First-principles data

Within r²SCAN+rVV10, Tl2GeAs2Te6 (P-3, No. 147) is found to have an energy above hull (E_hull) of 77 meV atom⁻¹, an E_coh of 2.78 eV atom⁻¹, an electronic DOS g(EF) of 0.09 per eV per atom, an unenhanced Sommerfeld coefficient γ of 2.3 mJ/(mol K²), a density of 6.52 g cm⁻³ and a heat of formation with spin-orbit effects included of -0.041 eV atom⁻¹. Within PBEsol+DMFT, AuCo2InSn4 (P-3m1) is found to have a Sommerfeld coefficient of 13.960 mJ/(mol K²).